Compound, Symmetry, Theory, Work of adhesion to Ag(001) by r2SCAN [J/m²], Energy of the interface with Ag(001) by r2SCAN [J/m²], Wetting ratio with Ag(001) by r2SCAN
ScRbO2, "P6_3/mmc, hexagonal", r2SCAN, 0.30, 1.33, 0.15